MgRh4ZnGa2 (space group P4/mmm) / DFT-PBEsol / unit cell volume: 107.8 Å³ / number of formula units Z: 1